compound, space group, theory, computed band-gap energy [eV]
Nb3 W5, Im-3m, DFT-r2SCAN, 0.00
Mg3 Nb3 O11 Ta3, P3m1, DFT-r2SCAN, 0.57